Calculated properties

Calculations on Cu2MnO4Sn (space group C2/m) with r²SCAN+U yield a ferromagnetic stabilization energy relative to the lowest competing magnetic order of -6 meV per magnetic atom.